Computed values

| Formula | Symmetry | Theory | Remark | Formation energy [eV/atom] |
|---|---|---|---|---|
| trigonal Ti11Pt3B12C4 | P-3m1 | DFT (r2SCAN) | - | -1.0 |
| monoclinic AgAuGa2Se4 | P2/m | WC | - | -0.3 |
| WSi5C6 | C222 | r²SCAN+SOC | - | 0.0 |
| orthorhombic La2TaNb3Au4 | C222 | optB86b-vdW | doubtful: it includes the strain energy of another functional's geometry | -0.2 |
| cubic AgCu3Pd4O12 | Im-3 | r²SCAN+U | - | -0.5 |
| rhombohedral Ba2PCl | R-3m | hybrid DFT (HSE06) | - | -1.9 |
| Mg8RhGa2 | C2/m | DFT (r2SCAN) | - | -0.2 |
| tetragonal CoCu8 | I4/mmm | MACE-MPA-0 (machine-learned potential) | - | 0.1 |
| triclinic B2O2S | P-1 | DFT (r2SCAN) | - | -1.8 |
| Pb4GeTe5 | R-3m | optB86b-vdW | - | -0.3 |
| Nb3Ge | P42/n | DFT (r2SCAN) | - | -0.4 |
| tetragonal ZnZr2Ti | P4/mmm | TPSS | doubtful: it includes the strain energy of another functional's geometry | -0.1 |